Computed values

When Li3PbMnO6 [P1] is calculated with r2SCAN, the hole effective mass m_h* at 14° to the [01−1] axis is 3.6 m0, the hole effective mass m_h* at 16° to the [011] axis is 6.3 m0 and the effective hole mass along a direction tilted 20° from the normal to the b–c plane is 21 m0.
We ran r²SCAN+rVV10 on C44H32 [P-1] and found that its hole effective mass m_h* at 8° to the [110] axis is 0.64 m0, its hole effective mass m_h* at 17° to the [1−10] axis is 7.3 m0 and its hole mass 6° off the ab-plane normal is 37 m0.
When Mg2TiO4 [C2] is calculated with r2SCAN, the hole mass 32° off the ab-plane normal is 6.7 m0, the effective mass of holes in the b direction is 11 m0 and the hole effective mass m_h* at 12° to the [10−1] axis is 12 m0.
When β-FeSO4 is calculated with r²SCAN+U, the hole eff. mass (c direction) is 45 m0.